DFT results

Crystal	Symmetry	Theory	Remark	Energy of mixing from Ni and Pt in the Fm-3m structure [meV/atom]
L12 NiPt3	Pm-3m, No. 221	LAK	not the ground state; doubtful: it includes the strain energy of another functional's geometry	-122.7